DFT results

Formula & Symmetry & Case & Method & Remark & Total magnetic moment per atom [Bohr magnetons per atom] \\
\hline
MnAgCuAl & F-43m & +2% biaxial strain in the (001) plane & LDA & - & 0.88 \\
monoclinic AgGaMgTe3 & Cc & - & r²SCAN & - & 0.00 \\
Rb3Ce3HfS8 & R-3m & - & r²SCAN+rVV10 & - & 0.07 \\
CaC2-type C2Gd & - & - & HSE & in its own antiferromagnetic order & 0.00 \\
CdI2-type Br2Co & - & - & r²SCAN+U+rVV10 & - & 0.00 \\
CuSbF5 & C2/c & - & r²SCAN+U+rVV10 & - & 0.00 \\
tetragonal Ba2CsF11Fe2 & I4/mmm & - & r²SCAN+U & - & 0.00 \\
tetragonal Nb3Tc2 & I4/mmm & - & r²SCAN & - & 0.00 \\
monoclinic Ga2V5Zn2 & C2/m & - & r²SCAN & - & 0.00 \\
tetragonal GaMn8Ti7 & P4mm & - & r²SCAN & - & 0.24 \\
orthorhombic MnNi2Si5Y2 & Ibam & - & r²SCAN & - & 0.00 \\
cubic GeNiTa & F-43m & - & r²SCAN & - & 0.00 \\
BaPbSi3O9 & P-6c2 & - & r²SCAN & - & 0.00 \\
MnPtTiO6 & P-31c & - & r²SCAN+U & - & 0.00 \\
Mg3Ru2In5 & P1 & - & r²SCAN & - & 0.00 \\
MnAgAu2 & Fm-3m & - & r²SCAN & - & 0.00 \\